Simulation summary

| Formula | Space group | Functional | Result |
|---|---|---|---|
| C4H6Cl10Sn4 | P-1 | r2SCAN+D3(BJ) | unit cell volume 495.8 Å³; number of formula units Z 1 |
| Li2TiO3 | Immm | PBE | volume of the conventional unit cell 105.5 Å³; number of atoms in the cell 12 |